DFT results

crystal	space group	system	method	remark	result	lab value
Y$_3$Ge$_7$	Cmmm, orthorhombic	+2.4% (001) biaxial strain	r²SCAN	-	density of states N(E) averaged over approximately E$_F$ ± 0.2 eV 0.359 states/eV per atom; strain energy 9.352 meV atom⁻¹; mean biaxial stress (tension positive) 2.839 GPa	-
Ga$_2$Ag$_3$	P-3m1, trigonal	-	MS-B86bl	-	density of states N(E) averaged over approximately E$_F$ ± 0.2 eV 0.253 states/eV per atom	-
RuYPO	P4/nmm, tetragonal	-	PBEsol	-	density of states N(E) averaged over approximately E$_F$ ± 0.2 eV 0.324 states/eV per atom; shear modulus (VRH average) 53.17 GPa; isotropic Young's modulus in the Voigt–Reuss–Hill (VRH) scheme 139.5 GPa; C$_{11}$ 233.8 GPa; C$_{12}$ 119.8 GPa; C$_{13}$ 82.67 GPa	-
CrTa$_5$	C2/m, monoclinic	-1% uniaxial strain parallel to [001]	HSE06	-	density of states N(E) averaged over approximately E$_F$ ± 0.2 eV 0.858 states/eV per atom; strain energy 1.108 meV atom⁻¹; applied uniaxial stress (σ > 0 for tension) -1.805 GPa	-
Nb$_2$Mg$_3$	R-3m, rhombohedral	-	HSE06	-	density of states N(E) averaged over approximately E$_F$ ± 0.2 eV 0.568 states/eV per atom	-
CaPt2Ga2	P4/nmm	-	vdW-DF3-opt2	-	density of states N(E) averaged over approximately E$_F$ ± 0.2 eV 0.440 states/eV per atom	-
RuYSi	P4/nmm, tetragonal	-	LDA	-	density of states N(E) averaged over approximately E$_F$ ± 0.2 eV 0.681 states/eV per atom	-
Mo$_2$TaS$_2$Se$_4$	P3m1, trigonal	-	r²SCAN	-	density of states N(E) averaged over approximately E$_F$ ± 0.2 eV 0.453 states/eV per atom	-
(110)-oriented AuLa$_2$Ge surface	Fm-3m, cubic	10.5 Å slab	HSE06	-	density of states N(E) averaged over approximately E$_F$ ± 0.2 eV 0.658 states/eV per atom	-
Au$_5$CaSi$_2$	Immm, orthorhombic	-1% uniaxial strain parallel to [010]	r²SCAN	-	density of states N(E) averaged over approximately E$_F$ ± 0.2 eV 0.294 states/eV per atom; strain energy 0.879 meV atom⁻¹; applied uniaxial stress (σ > 0 for tension) -1.535 GPa	-
Ga4SSeTe4	R3m	cell parameters taken from Sb4SSeTe4	r2SCAN+rVV10	-	density of states N(E) averaged over approximately E$_F$ ± 0.2 eV 0.497 states/eV per atom	-
ScSb	P63/mmc	at 0.5 GPa	PBEsol	-	density of states N(E) averaged over approximately E$_F$ ± 0.2 eV 0.243 states/eV per atom; average v$_F$ 5.078 10⁵ m/s; direction-averaged Drude plasma frequency 2.745 eV; ab-plane unscreened plasma frequency 2.943 eV; intraband plasma energy for polarisation parallel to the c axis 2.298 eV; ρ$_{0λ}$ averaged over transport directions 39.17 10⁻¹⁶ Ω m²	-
FeSi	Pm-3m, cubic	pressurized to 12 GPa	AM05	-	density of states N(E) averaged over approximately E$_F$ ± 0.2 eV 0.358 states/eV per atom; average v$_F$ 2.071 10⁵ m/s	-
Fe2Mn3Pt	P-3m1	-	LDA	-	density of states N(E) averaged over approximately E$_F$ ± 0.2 eV 0.993 states/eV per atom; spin polarization near the Fermi level 65.66 %; maximum atom-resolved spin moment 2.488 μ_B	-
CdNiCu$_4$	P4/mmm, tetragonal	-	LDA	-	density of states N(E) averaged over approximately E$_F$ ± 0.2 eV 0.352 states/eV per atom	-
(010)-oriented Ti$_2$NbHfC$_4$ surface	Cm, monoclinic	7.8 Å slab	rev-vdW-DF2	-	density of states N(E) averaged over approximately E$_F$ ± 0.2 eV 0.320 states/eV per atom	-
Fe$_4$Y$_2$Si$_3$Ge	Amm2, orthorhombic	-1.2% (001) biaxial strain	HSE06	-	density of states N(E) averaged over approximately E$_F$ ± 0.2 eV 0.381 states/eV per atom; strain energy 4.798 meV atom⁻¹; mean biaxial stress (tension positive) -4.332 GPa	-
MnAu2	Immm	-	r²SCAN	-	density of states N(E) averaged over approximately E$_F$ ± 0.2 eV 0.321 states/eV per atom; average v$_F$ 8.696 10⁵ m/s; spin polarization near the Fermi level -14.38 %; maximum atom-resolved spin moment 4.218 μ_B	MnAu2 (CaC2 type, I4/mmm): ordered moment 3 μB (for Mn)
Hf4Fe3Co	Pmmm	-	optPBE-vdW	-	density of states N(E) averaged over approximately E$_F$ ± 0.2 eV 0.602 states/eV per atom; spin polarization near the Fermi level 41.24 %; maximum atom-resolved spin moment 0.584 μ_B	-
Al$_3$InAs$_3$N	Pm, monoclinic	-	r²SCAN	-	density of states N(E) averaged over approximately E$_F$ ± 0.2 eV 0.071 states/eV per atom	-
ordered NiIn$_{0.25}$Al$_{0.75}$	P4/mmm, tetragonal	-	HISS	-	density of states N(E) averaged over approximately E$_F$ ± 0.2 eV 0.259 states/eV per atom	-
MgSr2Zn	Fm-3m	on the lattice of MgLa2Zn	HSE06	-	density of states N(E) averaged over approximately E$_F$ ± 0.2 eV 0.593 states/eV per atom; average v$_F$ 5.576 10⁵ m/s	-
ordered Ta$_{0.5}$Nb$_{0.5}$W	Fm-3m, cubic	-	PBEsol+SOC	-	density of states N(E) averaged over approximately E$_F$ ± 0.2 eV 0.683 states/eV per atom; average v$_F$ 6.846 10⁵ m/s	-
InNi$_3$	Pm-3m, cubic	strained +5.4% in shear between [110] and [001]	PBEsol+SOC	-	density of states N(E) averaged over approximately E$_F$ ± 0.2 eV 1.056 states/eV per atom; maximum atom-resolved spin moment 0.246 μ_B; maximum magnitude of the site-projected orbital moment 0.021 μ_B	-
MnHf$_4$	I4/m, tetragonal	constrained to the Ta$_4$Mn lattice	r²SCAN	-	density of states N(E) averaged over approximately E$_F$ ± 0.2 eV 0.830 states/eV per atom; shear modulus (VRH average) 71.73 GPa; isotropic Young's modulus in the Voigt–Reuss–Hill (VRH) scheme 192.7 GPa; C$_{11}$ 292.6 GPa; C$_{12}$ 172.4 GPa; C$_{13}$ 141.3 GPa	-
VZrHfS$_6$	Cm, monoclinic	-	r2SCAN+D3(BJ)-ATM	-	density of states N(E) averaged over approximately E$_F$ ± 0.2 eV 0.139 states/eV per atom; spin polarization near the Fermi level 89.78 %; maximum atom-resolved spin moment 1.094 μ_B	-
bcc Ta	-	-	WC	-	density of states N(E) averaged over approximately E$_F$ ± 0.2 eV 1.369 states/eV per atom; average v$_F$ 5.890 10⁵ m/s	-
(110)-oriented In$_2$Pd$_3$Sb surface	Cmcm, orthorhombic	12.2 Å slab	optB86b-vdW	-	density of states N(E) averaged over approximately E$_F$ ± 0.2 eV 0.485 states/eV per atom	-
CrB-type NbB	Cmcm, orthorhombic	strained +4.5% in shear between [001] and [010]	HSE06	-	density of states N(E) averaged over approximately E$_F$ ± 0.2 eV 0.207 states/eV per atom; average v$_F$ 6.523 10⁵ m/s; strain energy 14.98 meV atom⁻¹; shear stress component 9.479 GPa	-
SnInPd	F-43m, cubic	-	PBEsol	-	density of states N(E) averaged over approximately E$_F$ ± 0.2 eV 0.351 states/eV per atom; average v$_F$ 10.44 10⁵ m/s; shear modulus (VRH average) 28.88 GPa; isotropic Young's modulus in the Voigt–Reuss–Hill (VRH) scheme 78.28 GPa; C$_{11}$ 126.4 GPa; C$_{12}$ 72.25 GPa	-
(110)-oriented In$_5$Ag surface	P4/mmm, tetragonal	9.2 Å slab	HISS	doubtful	density of states N(E) averaged over approximately E$_F$ ± 0.2 eV 0.369 states/eV per atom	-
Ba2PdSn6	P-3m1	(10-10) surface, 5.9 Å film	PBEsol	-	density of states N(E) averaged over approximately E$_F$ ± 0.2 eV 0.444 states/eV per atom	-